Calculated properties

Calculations on Sb2TeSe2 in R3m with HSE06 + SOC yield an undoped conductivity σ along lattice vector a divided by scattering time τ at 300 K of 0.0027 ×10¹⁸ per Ω m s, an undoped conductivity σ along lattice vector a divided by scattering time τ at 600 K of 0.16 ×10¹⁸ per Ω m s, an undoped conductivity σ along lattice vector a divided by scattering time τ at 900 K of 0.95 ×10¹⁸ per Ω m s, a ratio of c-axis electrical conductivity to relaxation time at 300 K without doping of 0.0015 ×10¹⁸ per Ω m s, a ratio of c-axis electrical conductivity to relaxation time at 600 K without doping of 0.081 ×10¹⁸ per Ω m s and a ratio of c-axis electrical conductivity to relaxation time at 900 K without doping of 0.44 ×10¹⁸ per Ω m s.

With r2SCAN + SOC, we obtain for Zn2Pt3O8 (zinc platinum oxide) in C2/m a conductivity-to-relaxation-time ratio (undoped, most conductive direction, 900 K) of 0.0016 ×10¹⁸ per Ω m s, an undoped σ/τ along the second-best conducting axis at 900 K of 0.00054 ×10¹⁸ per Ω m s and a relaxation-time-normalized conductivity at 900 K (undoped, third-highest principal value) of 0.00049 ×10¹⁸ per Ω m s.

Calculations on BiSbS3 in Pnma with r2SCAN + SOC (remark: The undoped crystal's own electrons and holes change the coefficient by 10 μV/K or more up to 10¹⁸ per cm³ at 900 K, and the second set's often at heavier doping and lower temperature too. Those values hang on the gap, and on giving electrons and holes the same relaxation time. r2SCAN usually makes a gap too narrow. HSE06 gives these bands a gap of 1.39 eV) yield an undoped conductivity σ along lattice vector a divided by scattering time τ at 600 K of 0.00034 ×10¹⁸ per Ω m s, an undoped conductivity σ along lattice vector a divided by scattering time τ at 900 K of 0.017 ×10¹⁸ per Ω m s, a conductivity-to-relaxation-time ratio (undoped, b direction, 600 K) of 0.00054 ×10¹⁸ per Ω m s, a conductivity-to-relaxation-time ratio (undoped, b direction, 900 K) of 0.028 ×10¹⁸ per Ω m s, a ratio of c-axis electrical conductivity to relaxation time at 600 K without doping of 0.00015 ×10¹⁸ per Ω m s and a ratio of c-axis electrical conductivity to relaxation time at 900 K without doping of 0.0070 ×10¹⁸ per Ω m s.

Calculations on SrZn2Sb2 (strontium zinc antimonide) in P-3m1 with r2SCAN + SOC (remark: The undoped crystal's own electrons and holes change the coefficient by 10 μV/K or more up to 10²⁰ per cm³ at 300 K, up to 10²⁰ at 600 K and up to 10²⁰ at 900 K, and the second set's often at heavier doping and lower temperature too. Those values, of which some even have their sign reversed, hang on the overlap, and on giving electrons and holes the same relaxation time. r2SCAN can close a real gap. HSE06 gives these bands a gap of 0.13 eV) yield an undoped conductivity σ along lattice vector a divided by scattering time τ at 300 K of 9.4 ×10¹⁸ per Ω m s, an undoped conductivity σ along lattice vector a divided by scattering time τ at 600 K of 13 ×10¹⁸ per Ω m s, an undoped conductivity σ along lattice vector a divided by scattering time τ at 900 K of 17 ×10¹⁸ per Ω m s, a ratio of c-axis electrical conductivity to relaxation time at 300 K without doping of 2.1 ×10¹⁸ per Ω m s, a ratio of c-axis electrical conductivity to relaxation time at 600 K without doping of 2.9 ×10¹⁸ per Ω m s and a ratio of c-axis electrical conductivity to relaxation time at 900 K without doping of 4.0 ×10¹⁸ per Ω m s.

Calculations on AgScCr2O8·2H2O in P-1 with r2SCAN + SOC (remark: The undoped crystal's own electrons and holes change the coefficient by 10 μV/K or more up to 10¹⁸ per cm³ at 900 K, and the second set's often at heavier doping and lower temperature too. Those values hang on the gap, and on giving electrons and holes the same relaxation time. r2SCAN usually makes a gap too narrow. HSE06 gives these bands a gap of 2.81 eV; The holes are so heavy that they may hop rather than move in bands, which the calculation assumes) yield a conductivity-to-relaxation-time ratio (undoped, most conductive direction, 900 K) of 0.00040 ×10¹⁸ per Ω m s, an undoped σ/τ along the second-best conducting axis at 900 K of 0.00017 ×10¹⁸ per Ω m s and a relaxation-time-normalized conductivity at 900 K (undoped, third-highest principal value) of 0.00016 ×10¹⁸ per Ω m s.

With HSE06 + SOC, we obtain for CuInGeSe4 in I-4 an electrical conductivity per relaxation time σ/τ of the undoped material at 900 K of 0.00017 ×10¹⁸ per Ω m s.

With r2SCAN + SOC, we obtain for Ag2BeGeO4 in I-4 (remark: The undoped crystal's own electrons and holes change the coefficient by 10 μV/K or more up to 10¹⁹ per cm³ at 900 K, and the second set's often at heavier doping and lower temperature too. Those values, of which some even have their sign reversed, hang on the gap, and on giving electrons and holes the same relaxation time. r2SCAN usually makes a gap too narrow. HSE06 gives these bands a gap of 2.16 eV) an electrical conductivity per relaxation time σ/τ of the undoped material at 600 K of 0.0011 ×10¹⁸ per Ω m s and an electrical conductivity per relaxation time σ/τ of the undoped material at 900 K of 0.046 ×10¹⁸ per Ω m s.

Calculations on Bi3InSe6 (bismuth indium selenide) in R3m with r2SCAN + SOC (remark: The undoped crystal's own electrons and holes change the coefficient by 10 μV/K or more up to 10¹⁸ per cm³ at 300 K, up to 10¹⁹ at 600 K and up to 10²⁰ at 900 K, and the second set's often at heavier doping and lower temperature too. Those values, of which some even have their sign reversed, hang on the gap, and on giving electrons and holes the same relaxation time. r2SCAN usually makes a gap too narrow. HSE06 gives these bands a gap of 0.29 eV) yield an undoped conductivity σ along lattice vector a divided by scattering time τ at 300 K of 0.019 ×10¹⁸ per Ω m s, an undoped conductivity σ along lattice vector a divided by scattering time τ at 600 K of 0.38 ×10¹⁸ per Ω m s, an undoped conductivity σ along lattice vector a divided by scattering time τ at 900 K of 1.4 ×10¹⁸ per Ω m s, a ratio of c-axis electrical conductivity to relaxation time at 300 K without doping of 0.010 ×10¹⁸ per Ω m s, a ratio of c-axis electrical conductivity to relaxation time at 600 K without doping of 0.10 ×10¹⁸ per Ω m s and a ratio of c-axis electrical conductivity to relaxation time at 900 K without doping of 0.22 ×10¹⁸ per Ω m s.

With r2SCAN + SOC, we obtain for HgZn2Te3 (mercury zinc telluride) in Cc (remark: The undoped crystal's own electrons and holes change the coefficient by 10 μV/K or more up to 10¹⁸ per cm³ at 900 K, and the second set's often at heavier doping and lower temperature too. Those values hang on the gap, and on giving electrons and holes the same relaxation time. r2SCAN usually makes a gap too narrow. HSE06 gives these bands a gap of 1.14 eV) an electrical conductivity per relaxation time σ/τ of the undoped material at 600 K of 0.0023 ×10¹⁸ per Ω m s and an electrical conductivity per relaxation time σ/τ of the undoped material at 900 K of 0.044 ×10¹⁸ per Ω m s.

With r2SCAN + SOC, we obtain for ZnPd2PtO6 (zinc palladium platinum oxide) in Cmmm (remark: The undoped crystal's own electrons and holes change the coefficient by 10 μV/K or more up to 10²⁰ per cm³ at 300 K, up to 10²¹ at 600 K and up to 10²¹ at 900 K, and the second set's often at heavier doping and lower temperature too. Those values hang on the overlap, and on giving electrons and holes the same relaxation time. r2SCAN can close a real gap) a ratio of c-axis electrical conductivity to relaxation time at 300 K without doping of 8.4 ×10¹⁸ per Ω m s, a ratio of c-axis electrical conductivity to relaxation time at 600 K without doping of 30 ×10¹⁸ per Ω m s and a ratio of c-axis electrical conductivity to relaxation time at 900 K without doping of 57 ×10¹⁸ per Ω m s.

Calculations on CuBe2 in Fd-3m with r2SCAN + SOC (remark: The undoped crystal's own electrons and holes change the coefficient by 10 μV/K or more up to 10²¹ per cm³ at 300 K, up to 10²¹ at 600 K and up to 10²¹ at 900 K, and the second set's often at heavier doping and lower temperature too. Those values, of which some even have their sign reversed, hang on the overlap, and on giving electrons and holes the same relaxation time. r2SCAN can close a real gap) yield an electrical conductivity per relaxation time σ/τ of the undoped material at 300 K of 710 ×10¹⁸ per Ω m s, an electrical conductivity per relaxation time σ/τ of the undoped material at 600 K of 710 ×10¹⁸ per Ω m s and an electrical conductivity per relaxation time σ/τ of the undoped material at 900 K of 710 ×10¹⁸ per Ω m s.

With HSE06 + SOC, we obtain for ZnAl2B28 (zinc aluminum boride) in P1 a conductivity-to-relaxation-time ratio (undoped, most conductive direction, 600 K) of 5.9e-05 ×10¹⁸ per Ω m s, a conductivity-to-relaxation-time ratio (undoped, most conductive direction, 900 K) of 0.0057 ×10¹⁸ per Ω m s, an undoped σ/τ along the second-best conducting axis at 600 K of 4e-05 ×10¹⁸ per Ω m s, an undoped σ/τ along the second-best conducting axis at 900 K of 0.0038 ×10¹⁸ per Ω m s, a relaxation-time-normalized conductivity at 600 K (undoped, third-highest principal value) of 2.1e-05 ×10¹⁸ per Ω m s and a relaxation-time-normalized conductivity at 900 K (undoped, third-highest principal value) of 0.0022 ×10¹⁸ per Ω m s.

Calculations on CoSi3P3 in P21 with r2SCAN + SOC (remark: The undoped crystal's own electrons and holes change the coefficient by 10 μV/K or more up to 10¹⁸ per cm³ at 900 K, and the second set's often at heavier doping and lower temperature too. Those values hang on the gap, and on giving electrons and holes the same relaxation time. r2SCAN usually makes a gap too narrow) yield a conductivity-to-relaxation-time ratio (undoped, most conductive direction, 900 K) of 0.0037 ×10¹⁸ per Ω m s, an undoped σ/τ along the second-best conducting axis at 900 K of 0.0022 ×10¹⁸ per Ω m s and a relaxation-time-normalized conductivity at 900 K (undoped, third-highest principal value) of 0.0011 ×10¹⁸ per Ω m s.

Calculations on hexagonal Rb3Sb in P63/mmc with r2SCAN + SOC (remark: The undoped crystal's own electrons and holes change the coefficient by 10 μV/K or more up to 10¹⁹ per cm³ at 600 K and up to 10²⁰ at 900 K, and the second set's often at heavier doping and lower temperature too. Those values, of which some even have their sign reversed, hang on the gap, and on giving electrons and holes the same relaxation time. r2SCAN usually makes a gap too narrow. HSE06 gives these bands a gap of 0.59 eV) yield an electrical conductivity per relaxation time σ/τ of the undoped material at 300 K of 0.0010 ×10¹⁸ per Ω m s, an electrical conductivity per relaxation time σ/τ of the undoped material at 600 K of 0.19 ×10¹⁸ per Ω m s and an electrical conductivity per relaxation time σ/τ of the undoped material at 900 K of 1.2 ×10¹⁸ per Ω m s.

With r2SCAN + SOC, we obtain for perovskite SrBiO3 (remark: The undoped crystal's own electrons and holes change the coefficient by 10 μV/K or more up to 10¹⁸ per cm³ at 600 K and up to 10¹⁹ at 900 K, and the second set's often at heavier doping and lower temperature too. Those values, of which some even have their sign reversed, hang on the gap, and on giving electrons and holes the same relaxation time. r2SCAN usually makes a gap too narrow. HSE06 gives these bands a gap of 1.06 eV) an electrical conductivity per relaxation time σ/τ of the undoped material at 600 K of 0.023 ×10¹⁸ per Ω m s and an electrical conductivity per relaxation time σ/τ of the undoped material at 900 K of 0.30 ×10¹⁸ per Ω m s.

Calculations on ScAlCO in R-3m with r2SCAN + SOC (remark: The undoped crystal's own electrons and holes change the coefficient by 10 μV/K or more up to 10¹⁸ per cm³ at 600 K and up to 10¹⁹ at 900 K, and the second set's often at heavier doping and lower temperature too. Those values hang on the gap, and on giving electrons and holes the same relaxation time. r2SCAN usually makes a gap too narrow. HSE06 gives these bands a gap of 1.18 eV) yield an electrical conductivity per relaxation time σ/τ of the undoped material at 300 K of 3.3e-05 ×10¹⁸ per Ω m s, an electrical conductivity per relaxation time σ/τ of the undoped material at 600 K of 0.034 ×10¹⁸ per Ω m s and an electrical conductivity per relaxation time σ/τ of the undoped material at 900 K of 0.42 ×10¹⁸ per Ω m s.